First-principles data

Formula	Symmetry	Theory	Result
TaNb2Ge2	#127	PET-MAD-S 1.6 (machine-learned potential)	volume of the unit cell (10 atoms) 165.6 Å³
Hf2Ni	#12	r2SCAN	volume of the unit cell (12 atoms) 217.7 Å³; volume per atom 18.14 Å³